First-principles data

[HSE] rhombohedral Sc3InS6 (R3, rhombohedral), Vac_S defect, site 9b at 0.0 0.69 0.6 (remark: further charges may be stable): trap level Et − Ev (+2/0) = 1.77 eV, trap depth Ec − Et (+2/0) = 0.63 eV
[r2SCAN+rVV10] NiS(11-20)/MgF2(100) stack, coincidence cell 2: minimum atom–atom distance between film and substrate = 2.95 Å, interface dipole barrier = -0.0574 eV
[DD-RSH-CAM] orthorhombic AgGaS2 (silver thiogallate) (Pna21, orthorhombic), Si_Ga defect: trap level Et − Ev (+1/0) = 2.91 eV, trap depth Ec − Et (+1/0) = 0.03 eV
[r²SCAN] ScGa2/GaN(000-1) interface: areal energy density of the interface = 0.57 J m⁻²
[r²SCAN] hexagonal LaCo6Si6 (P6/mmm, hexagonal): single-crystal elastic constant C11 = 308 GPa, single-crystal elastic constant C12 = 124 GPa, single-crystal elastic constant C13 = 77.6 GPa, single-crystal elastic constant C33 = 503 GPa, single-crystal elastic constant C44 = 92.6 GPa
[PBE0] θ-aluminum oxide, Hf_Al–Vac_Al (remark: v_Al(-3) may not be converged): Eb (positive = bound) for (Hf_Al–Vac_Al)[-2] from Hf_Al[+1] + Vac_Al[-3] = 1.65 eV
[r²SCAN] orthorhombic La4Ni3Ir (Pmm2, orthorhombic): cell volume per atom = 23.1 Å³/atom
[vdW-DF2] trigonal InAl2P2Sb (P3m1, trigonal), +1.2% biaxial strain in the (0001) plane: N(E) within ~0.2 eV of EF = 0.090 states/eV per atom, elastic strain energy = 2.369 meV/atom, avg. in-plane stress (+ = tension) = 1.204 GPa